crystal & symmetry & case & functional & theoretical VBM–CBM gap [eV] \\
\hline
cubic AuTi$_{3}$N & Pm-3m & under biaxial strain of +3% in the (001) plane, other dimensions fixed & PBEsol & 0.00 \\